- BiFr5H2 (space group Cmmm, #65): HSE calculated band-gap energy 0.62 eV
- La4BiNS2 (space group Cmcm): HSE calculated band-gap energy 0.00 eV
- ScSiS3 (space group R-3, #148): HSE calculated band-gap energy 2.05 eV
- BiGdS3 (space group Cm, #8): r²SCAN calculated band-gap energy 2.19 eV
- α-GeTe: rev-vdW-DF2 calculated band-gap energy 0.54 eV [lab value: optical gap = 0.5 eV]
- LaHg3Al (space group I4mm), -1% biaxial strain in the (001) plane: WC calculated band-gap energy 0.00 eV
- ordered In0.5Ga0.5Sb (space group Pmn2_1, #31), (110) face, 8.7 Å thick: HSE calculated band-gap energy 0.97 eV [lab value: bulk In0.5Ga0.5Sb (alloy, F-43m): band gap = 0.43 eV]
- Er6CoBr10 (space group P-1): r2SCAN+rVV10 (remark: 4f levels left out) calculated band-gap energy 0.26 eV